trigonal CDy2N2O2 in P-3m1, (01-11) slab, outermost layer O, subsurface N, from the bulk band edges | DFT (r2SCAN) (remark: 4f levels left out) | surface electron affinity (EA) 1.54 eV
trigonal calcium magnesium antimonide CaMg2Sb2 in P-3m1, (10-11) slab, outermost layer Mg, subsurface Sb, from the bulk band edges | hybrid DFT (HSE06) | surface electron affinity (EA) 2.59 eV
Na3HoCl6 in P21/c, (010) surface, ending in Cl over Cl, from the bulk band edges | r2SCAN+rVV10 (remark: 4f levels left out) | surface electron affinity (EA) 2.10 eV
triclinic B2CeClO4 in P-1, (011) slab, outermost layer O, subsurface BO, from the bulk band edges | r2SCAN+U | surface electron affinity (EA) 3.78 eV
foordite (Nb2O6Sn), (001) slab, outermost layer O, subsurface O and O, from the bulk band edges | hybrid DFT (HSE06) | surface electron affinity (EA) 4.34 eV
monoclinic O4PY in P21/c, (010) slab, outermost layer a half-occupied layer of O, subsurface O, from the bulk band edges | DFT (r2SCAN) | surface electron affinity (EA) 1.36 eV
orthorhombic Au2Se4SiSr in I222, (100) slab, 16.4 Å film | SCAN+rVV10 | surface electron affinity (EA) 3.88 eV
monoclinic ordered FeSe1.5S0.5 in Pm, (110) slab, outermost layer SeS, subsurface 2 Fe, from the bulk band edges | hybrid DFT (HSE06) | surface electron affinity (EA) 3.83 eV
monoclinic BaBiO3 in C2/m, (001) slab, outermost layer a half-occupied layer of Bi, subsurface 2 O, from the bulk band edges | hybrid DFT (HSE06) | surface electron affinity (EA) 3.12 eV
triclinic C7H9Cl4Hg2NO in P-1, (010) slab, outermost layer H (out of CNH2), subsurface H, C (out of 3 C), a half-occupied layer of C, H, H, CH, a half-occupied layer of C, 2 C (out of 3 C), H, CNH (out of CNH2) and O, from the bulk band edges | r2SCAN+rVV10 | surface electron affinity (EA) 2.04 eV
Fe4O5 in Cmcm, (001) surface, ending in Fe over O and FeO, from the bulk band edges | r2SCAN+U | surface electron affinity (EA) 4.67 eV